According to r2SCAN with spin–orbit coupling, electrons in Lu3TlC (Pm-3m) (remark: The undoped crystal's own electrons and holes change the coefficient by 10 μV/K or more up to 10²⁰ per cm³ at 300 K, up to 10²⁰ at 600 K and up to 10²¹ at 900 K, and the second set's often at heavier doping and lower temperature too. Those values hang on the overlap, and on giving electrons and holes the same relaxation time. r2SCAN can close a real gap. HSE06 gives these bands no gap) has a Seebeck coefficient α for a doping density of 1e+18/cm³ at 600 K of -51 μV/K, a Seebeck coefficient α for a doping density of 1e+19/cm³ at 600 K of -55 μV/K, a Seebeck coefficient α for a doping density of 1e+20/cm³ at 600 K of -75 μV/K and a Seebeck coefficient α for a doping density of 1e+21/cm³ at 600 K of -57 μV/K.
According to r2SCAN, SrCo4Zn8 (I4/mmm) has a magnetic moment on the cobalt atom of 1.55 μB.
At the the study of a defect in HSE06 (on r2SCAN's structures) level, a Ga_Be center in Be3WN4 (Pmn21, orthorhombic) shows a Ga donor level below the conduction band minimum (HSE06) of 0.30 eV and a depth of the deepest CTL from the closest band edge (HSE06 hybrid functional) of 0.30 eV.
According to PET-OMAD-S+D3(BJ) (machine-learned potential), Ba5Ta4O15 (P-3m1, trigonal) (+1% biaxial strain parallel to (0001)) has an E(ε) − E(0) of 2.317 meV atom⁻¹ and an average in-plane stress (tensile positive) of 2.631 GPa.
At the r2SCAN with spin–orbit coupling level, p-type carriers in lapieite (CuNiSbS3) (remark: The undoped crystal's own electrons and holes change the coefficient by 10 μV/K or more up to 10¹⁹ per cm³ at 600 K and up to 10²⁰ at 900 K, and the second set's often at heavier doping and lower temperature too. Those values hang on the gap, and on giving electrons and holes the same relaxation time. r2SCAN usually makes a gap too narrow) shows a maximum power factor per unit relaxation time (PF/τ) at 300 K of 14 ×10¹⁰ W/(m K² s), a maximum power factor per unit relaxation time (PF/τ) at 600 K of 29 ×10¹⁰ W/(m K² s) and a maximum power factor per unit relaxation time (PF/τ) at 900 K of 34 ×10¹⁰ W/(m K² s).
At the r2SCAN level, ScFeGe (Pnnm, orthorhombic) shows a formation energy per atom of -0.45 eV atom⁻¹.
At the r2SCAN level, iron mononitride (FeN) (F-43m, cubic) shows a formation energy per atom of -0.15 eV atom⁻¹.
According to r2SCAN+rVV10 with HSE06 band edges, N on Te's site in In2TeSe2 (I41md) has a zero-phonon energy for hole capture at a centre of charge -1 of 1.30 eV, a Franck–Condon shift for hole capture at charge -1 of 0.36 eV, a mean phonon energy of the q → q + 1 hole-capture transition with q = -1 of 29 meV, a lower bound on the Huang–Rhys factor S for hole capture in charge state -1 of 12.4, a classical hole capture barrier (q = -1) of 0.61 eV and an E_em (radiative h⁺ capture, initial charge -1) of 0.94 eV.
According to r2SCAN, ZrNi4Sb (F-43m, cubic) has an atomic volume of 13.6 A^3/atom.
According to r2SCAN, from the Fermi surface, DyNiSn4 (Cmmm, orthorhombic) has an average plasma frequency of 4.14 eV.
According to r2SCAN+rVV10, Ba2InSbO (P21/m, monoclinic) (at 300 kelvin) has a frequency at which the normalised accumulated lattice thermal conductivity for 100 nm crystallites reaches 50% of 44 1/cm and a frequency at which the normalised accumulated lattice thermal conductivity for 100 nm crystallites reaches 90% of 108 1/cm.
At the PBEsol on HSE06 bands with spin–orbit coupling level, Al2S3 (P3m1) shows a directionally averaged electron mobility at 300 K of 95.52 cm2/V·s, an ab-plane electron mobility μ_e at T = 300 K of 113.0 cm2/V·s and a c-axis electron mobility at 300 K of 60.56 cm2/V·s.
At the r2SCAN+rVV10 level, BaMnSe2 (P21/c) (at 300 K) shows an ω at 50% κ_ph accumulation of 34 1/cm and an ω at 90% κ_ph accumulation of 96 1/cm.
At the r2SCAN level, V4Mo3Pd (P4/mmm, tetragonal) shows a shear modulus of elasticity of 77.0 GPa, an E-modulus of 208 GPa, a Poisson's coefficient ν of 0.35, a crystallographic density D_x of 8.72 g/cm³, a hydrostatic bulk modulus of 231 GPa and an A_U of 0.71.
At the r2SCAN level, LaCuAsF (P4/nmm, tetragonal) shows a V_zz(La) of 3.66 ×10²¹ V/m², an EFG asymmetry parameter η at the La site of 0.00, a magnitude of C_Q(La) of 18.2 MHz, a maximum lanthanum nuclear quadrupole resonance (NQR) frequency of 3.91 MHz, a V_zz(Cu) of 0.26 ×10²¹ V/m² and an EFG asymmetry parameter η at the Cu site of 0.00.
At the r2SCAN level, the Mössbauer hyperfine parameters of 119Sn in BaCuSn2 (Cmmm, orthorhombic) shows a mean IS (vs. CaSnO3 or SnO2) of 2.09 mm/s.
At the HSE06 level, Ba2Fe3O7 (R3m, rhombohedral) shows a total magnetic moment per atom of 0.00 μ_B/atom.
According to r2SCAN, V3CP (Cmcm) has an intraband plasma frequency Ω_p of 3.7 eV, a root mean square electron velocity on the Fermi surface of 0.27 ×10⁶ m/s, a ħω_ln of 28 meV, a coupling-weighted RMS phonon energy of 36 meV, an Eliashberg function moment 2∫ω α²F(ω) dω of 850 meV² and a median phonon energy weighted by α²F(ω)/ω of 28 meV.
At the r2SCAN+U level, KFe3(HAsO4)2(AsO4)2 (C2/c, monoclinic) shows a K 3p orbital occupancy per atom of 6.0, a band center ε_3p − E_VBM of occupied K states of -10.67 eV, a Fe 3d orbital occupancy per atom of 5.6, a band center ε_3d − E_VBM of occupied Fe states of -5.51 eV, a H 1s orbital occupancy per atom of 0.3 and a band center ε_1s − E_VBM of occupied H states of -6.84 eV.
According to r2SCAN with HSE06 band edges, a Mg_Y center in Y3ScO6 (R-3, rhombohedral) (remark: further charges may be stable) has a full width at half maximum of the emission band at 300 K for electron capture at charge 0 of 0.64 eV.
At the r2SCAN+rVV10 level, C7H13BCl3NTi (P21, monoclinic) shows an atomic volume of 11.2 A^3/atom.
According to r2SCAN+D3(BJ), Cd6HfO8 (Fm-3m, cubic) has a frequency of the lowest Γ-point optical mode (negative values denote imaginary frequencies) of 57.39 1/cm and an optical anisotropy Δn (n_e − n_o) of 0.000.
At the r2SCAN level, Ba3Al2Sn2 (Immm, orthorhombic) shows an electron-phonon resistivity at 300 K of 97.0 μΩ cm.
According to r2SCAN+rVV10, barium hexaselenohypodiphosphate (Ba2P2Se6) (P21/c, monoclinic) has a 11 component of the elastic stiffness tensor in Voigt notation of 47.8 GPa, a 12 component of the elastic stiffness tensor in Voigt notation of 20.2 GPa, a 13 component of the elastic stiffness tensor in Voigt notation of 25.2 GPa, a 22 component of the elastic stiffness tensor in Voigt notation of 30.8 GPa, a 23 component of the elastic stiffness tensor in Voigt notation of 24.6 GPa and a 33 component of the elastic stiffness tensor in Voigt notation of 48.6 GPa.